Calculations on PdPt5B3 [C2/m] with r2SCAN yield a states at Fermi level with spin-orbit coupling of 0.32 per eV per atom.

Calculations on Ag7Sn [Fm-3m] with HSE06 yield a formation energy of 0.0 eV/atom.

Calculations on Sn29Si5 [F-43m] with r2SCAN yield a formation energy of 0.1 eV/atom.

With r2SCAN shifted to the HSE06 gap+SOC, we obtain for Li2TlSbCl6 [R-3] an onset of direct absorption at 1 per μm of 3.25 eV, a calculated onset above band gap of 0.04 eV, an onset of direct absorption at 10 per μm of 3.73 eV, a direct absorption at 589 nm of 0.00 per μm and an efficiency of an ideal solar cell 0.5 μm thick by direct absorption of 2.4 %.

Calculations on Al3NP2 [P-4m2] with LDA yield a calculated widest gap near the Fermi level of 0.349 eV and a calculated gap between filled and empty levels of 0.349 eV.

Calculations on Y6CoSe5 [C2/m] with r2SCAN yield a calculated whole band gap of the insulating spin of 0.39 eV.

Calculations on C12H12CdI2N2 [C2/c] with r2SCAN+rVV10 yield a nearest neighbours (H–C) of 1.08 Å, a nearest neighbours (N–C) of 1.33 Å, a nearest neighbours (C–C) of 1.38 Å, a nearest neighbours (N–Cd) of 2.35 Å and a nearest neighbours (Cd–I) of 2.88 Å.

With r2SCAN+rVV10, we obtain for Cs3Na(O2)4 [I-42m] a volume of 20 Å³/atom.

With PBEsol, we obtain for Nb4Rh [I4/m] an elastic constant C33 of 302.5 GPa, an elastic constant C44 of 60.08 GPa, a Poisson's ratio (Hill average) of 0.345, a longitudinal speed of sound in a polycrystal of 5.648 km/s, a transverse speed of sound in a polycrystal of 2.745 km/s and an elastic Debye temperature of 359.3 K.

With r2SCAN+U, we obtain for SrMnF5 [C2/c] a field gradient Vzz (Sr) of -0.43 ×10²¹ V/m², a field gradient's asymmetry (Sr) of 0.24, a quadrupole coupling size (Sr) of 3.16 MHz, a highest NQR line (Sr) of 0.524 MHz, a field gradient Vzz (Mn) of -6.00 ×10²¹ V/m² and a field gradient's asymmetry (Mn) of 0.58.

With r2SCAN, we obtain for Ti4RuIr3 [Fmmm] an interband ε2 (0.5 eV) of 14, an interband ε2 (0.75 eV) of 15, an interband ε2 (1 eV) of 18, an interband ε2 (1.25 eV) of 22, an interband ε2 (1.5 eV) of 20 and an interband ε2 (2 eV) of 24.

With r2SCAN+U, we obtain for SnVO(PO4) [P-1] an electrons per atom (filled shells, P 3p) of 1.0, a band centre from the valence band top (filled shells, P 3p) of -7.34 eV, an electrons per atom (filled shells, O 2p) of 5.0 and a band centre from the valence band top (filled shells, O 2p) of -4.99 eV.

With r2SCAN, we obtain for Pt5Cu2Ge [Pbam] a formation energy of -0.3 eV/atom.

With r2SCAN, we obtain for La2Ni3RuSb4 [P-4m2] a states at the Fermi level of 0.46 per eV per atom.

With r2SCAN+rVV10, we obtain for F-43m InAs(111)A covered by R-3m Bi2Te2S(0001) a work of separation of 0.35 J/m² and a shortest distance across of 2.55 Å.

Measurements on BaCuSF (P4/nmm) find a band gap of 3.2 eV (P4/nmm, 298 K, bulk, undoped). Calculations on BaCuSF [P4/nmm] with HSE06+D3 yield a calculated least direct gap of 2.78 eV.

With r2SCAN, we obtain for K4Ru(NO2)6 [R-3] an energy above hull of 97 meV/atom, a cohesive energy of 4.06 eV/atom and a density of 2.51 g/cm³.

Calculations on CuIn24Si11S36 [P1] with r2SCAN+rVV10 yield a volume of 25 Å³/atom.

With r2SCAN+rVV10, we obtain for Y3TiBi5 [P63/mcm] a plasma frequency of 3.05 eV, a rms Fermi velocity of 5.23 ×10⁵ m/s, a resistivity times mean free path of 32.8 ×10⁻¹⁶ Ω m², a lowest plasma frequency of 1.88 eV, a highest plasma frequency of 4.56 eV and a resistivity times mean free path along best axis of 17.8 ×10⁻¹⁶ Ω m².

Calculations on a (1 1 0)-oriented BaSn2O3 surface [C2/c] (outermost layer O, subsurface 2 Sn, O and Ba2O2) with r2SCAN yield a surface energy of 0.5 J/m2.

Calculations on the neutral V_Al defect in InGaAlP3 [Cc] (36-atom supercell) with PBEsol (remark: doubtful) yield a net spin moment of the cell of 0.104 μB and a largest spin moment on one atom of 0.022 μB.

Calculations on YMn4Si2 [Cmmm] with r2SCAN yield an elastic constant (C44) of 92.1 GPa, an elastic constant (C55) of 79.2 GPa and an elastic constant (C66) of 115 GPa.

With r2SCAN, we obtain for the (001) surface of BiInO3 [Pnma] (ending in 2 O over O, from the bulk band edges) a surface ionization energy of 5.8 eV.

Calculations on the H_i defect in Zn2SeS [R3m] (under the most favorable growth conditions for the defect) with r2SCAN with HSE06 band edges yield a formation energy with Fermi level at valence band top (charge +1) of 0.74 eV and a formation energy with Fermi level at valence band top (charge -1) of 4.06 eV.

With r2SCAN, we obtain for MgPdAl [Amm2] a formation energy of -0.5 eV/atom.

With r2SCAN+rVV10, we obtain for BaSr2F [Fd-3m] a mean Bader basin volume (Ba) of 48.5 Å³, a mean Bader basin volume (Sr) of 58.5 Å³ and a mean Bader basin volume (F) of 16.7 Å³.

Calculations on Y4GeAs3 [Pm-3m] with r2SCAN yield a states at the Fermi level of 0.27 per eV per atom.

Calculations on Ho4Zr3O12 [P-1] with G₀W₀@r2SCAN (remark: 4f levels left out) yield a calculated band gap by G0W0 of 6.44 eV.

With PBEsol, we obtain for MnV5B8 [C2] ((100) biaxial strain, ε∥ = -1.5%, ε⊥ = 0) a magnetic moment of 0.0 μB/atom.

With r2SCAN, we obtain for Au5AlSn4 [P-1] a field gradient Vzz (Al) of -2.92 ×10²¹ V/m², a field gradient's asymmetry (Al) of 0.74, a quadrupole coupling size (Al) of 10.3 MHz and a highest NQR line (Al) of 2.85 MHz.

With r2SCAN, we obtain for LiSrN [P42/mmc] (at 300 K) a lattice thermal conductivity within one 100 nm grain (a) of 10 W/(m K), a lattice thermal conductivity within one 100 nm grain (b) of 10 W/(m K) and a lattice thermal conductivity within one 100 nm grain (c) of 5.3 W/(m K).

With r2SCAN, we obtain for CaCu6Ga4 [P-6m2] a field gradient Vzz (Ca) of -0.72 ×10²¹ V/m², a field gradient's asymmetry (Ca) of 0.00, a quadrupole coupling size (Ca) of 0.708 MHz and a highest NQR line (Ca) of 0.152 MHz.